Compound & Space group & Theory & Result \\
\hline
CuGeO₃ & R3̄ & r²SCAN & effective mass of holes in the a–b plane 36 m_e; hole effective mass along c 18 m_e \\
Li₂Ni₃O₈Te & C2/m & r2SCAN+U & effective hole mass parallel to a 1.4 m_e; m*h,b 3.4 m_e \\
SrTeSe2 & Pm & r2SCAN+rVV10 & effective mass of holes at 17° to the ab-plane normal 0.40 m_e; m*h,b 0.41 m_e; hole mass 17° off the a-axis 1.8 m_e \\
CoNa₃O₈Sc₃ & R3̄m & r2SCAN+U & effective mass of holes in the a–b plane 2.4 m_e \\
C9H11N3O4 & P21 & r2SCAN+rVV10 & effective hole mass parallel to a 3.8 m_e; m*h,b 6.3 m_e \\
BaCa₂Ge₃O₉ & P1̄ & r²SCAN & hole effective mass at 8° from [110] 4.1 m_e; hole effective mass at 17° from [011̄] 31 m_e; hole effective mass at 30° from the a* axis 39 m_e \\
C4H8Li2N8O10 & P-1 & r2SCAN+rVV10 & hole effective mass at 5° from the b axis 3.9 m_e; hole mass 4° off the a-axis 10 m_e; effective mass of holes at 2° to the ab-plane normal 22 m_e \\
Br₄CaCsCu & P2₁/m & r2SCAN+rVV10 & m*h,b 1.2 m_e; hole mass 3° off the a-axis 9.7 m_e \\
Ag₂F₆Zr & P2₁/c & r²SCAN & m*h,b 5.7 m_e; hole mass 4° off the a-axis 30 m_e \\
Ag₂Br₈ReTl & P2/m & r2SCAN+rVV10 & m*h,b 0.19 m_e; hole effective mass along [101̄] 0.29 m_e \\
Cl₆Li₃Tl & R3 & r²SCAN & effective mass of holes in the a–b plane 3.9 m_e; hole effective mass along c 2.9 m_e \\
Br₂CsK₂ORb & I4mm & r2SCAN+rVV10 & effective mass of holes in the a–b plane 1.4 m_e \\